Compound, Symmetry, System, Functional, CV/V [MJ/(m³ K)]
rhombohedral O12P3TaZr, R3c, temp. 300 K, r2SCAN meta-GGA, 1.81
triclinic Gd2O14S2Te2Zn, P-1, temp. 300 K, r2SCAN meta-GGA, 2.13